Simulation summary

Task: estimate the DFT-r2SCAN result for PbHg5S4Se2 (P3m1).
Answer: unit cell volume 343.8 Å³ and number of formula units Z 1

Q: What does DFT-r2SCAN give for K2CaSi4 (R3m)?
A: The unit cell volume (hexagonal axes) is 574.4 Å³ and the number of atoms in the cell is 21.

Q: What does DFT-PBEsol give for YNi2B2C (I4/mmm)?
A: The unit cell volume is 126.7 Å³ and the number of formula units Z is 2.

Q: What does DFT-PBE give for SrAl2SnO6 (R32)?
A: The unit cell volume (hexagonal axes) is 323.1 Å³, the number of formula units Z is 3 and the volume per atom is 10.77 Å³.

Task: estimate the SevenNet-l3i5 (machine-learned potential) result for Co6TiSiGe5 (P6mm, hexagonal).
Answer: unit cell volume (13 atoms) 166.4 Å³

Q: What does rVV10 give for Zr2NbPtS8 (Imm2)?
A: The unit cell volume is 514.1 Å³ and the number of formula units Z is 2.

Q: What does PET-OMat-S (machine-learned potential) give for AcAg2BS4 (I222, orthorhombic)?
A: The unit cell volume (16 atoms) is 324.8 Å³ and the volume per atom is 20.30 Å³.

Task: estimate the DFT-r2SCAN result for ordered Zn0.5Hg0.5O (C2/c, monoclinic).
Answer: unit cell volume (16 atoms) 211.2 Å³